Calculated properties

Compound	Space group	Functional	Result
Cu$_{15}$Mg$_8$GaSi$_8$Se$_{24}$S$_8$	P1	r2SCANh	total spin moment 0.00 μB/formula unit
Ba$_2$CaCuGa$_2$F$_{14}$	C2/c	r2SCAN+U	magnetic moment 1.0 μB per formula unit